Computed values

formula, symmetry, theory, result
orthorhombic Mn1 O4 V1, Imma, r2SCAN+U, cell volume V 253.2 Å³; number of atoms in the cell 24
tetragonal B2 Ni2 Zr1, I4/mmm, r²SCAN, cell volume V 102.9 Å³; number of atoms in the cell 10
cubic Ba1 O6 Sn1 Sr1 Ti1, F-43m, r²SCAN, cell volume V (Z = 4) 521.5 Å³
Pd5Cd, Cmmm, r²SCAN, cell volume V (Z = 2) 186.2 Å³
monoclinic B1 Br5 Ho4, C2/m, r2SCAN+rVV10, cell volume V 523.4 Å³; number of atoms in the cell 20; volume per atom 26.17 Å³
monoclinic Cr1 F5 Mn1, C2/c, PBE+U, cell volume V (28 atoms) 382.2 Å³; volume per atom 13.65 Å³
rhombohedral Bi1 Cr2 O6 Y1, R3, MACE-MPA-0 (machine-learned potential), "cell volume V (hexagonal axes, Z = 3) 387.7 Å³"
orthorhombic Pt1 Sn4, Ccce, r²SCAN, cell volume V 478.2 Å³; number of atoms in the cell 20; volume per atom 23.91 Å³
tetragonal F1 Sc1 Se1, P4/nmm, PET-MAD-S 1.6 (machine-learned potential), cell volume V (6 atoms) 91.23 Å³
cubic Ag32 Rh1 Sc31, Im-3m, r²SCAN, cell volume V 2525 Å³; number of atoms in the cell 128
PbGe8C, Cm, GGA-PBEsol, cell volume V 444.2 Å³; number of formula units Z 2
rhombohedral In3 O6 Y1, R3, GGA-PBE, cell volume V (hexagonal axes) 409.4 Å³; number of atoms in the cell 30
B2 CoSi, -, PET-OMat-S (machine-learned potential), cell volume V 21.60 Å³; number of formula units Z 1
monoclinic In31 P1 S16 Se32, Cm, HSEsol, cell volume V (Z = 2) 5226 Å³
ZrVC2, R-3m, GGA-PBEsol, cell volume V (hexagonal axes) 127.6 Å³; number of atoms in the cell 12
orthorhombic Br3 In1 Ni1, Pnma, PET-OMat-S (machine-learned potential), cell volume V (20 atoms) 549.6 Å³